DFT results

- NaCl(100) [Fm-3m] with a Th₂N₂Te(102) [I4/mmm] overlayer: r2SCAN+rVV10 with HSE06 band edges valence band lineup (Th₂N₂Te measured from NaCl) 4.23 eV, conduction band lineup (Th₂N₂Te measured from NaCl) -0.413 eV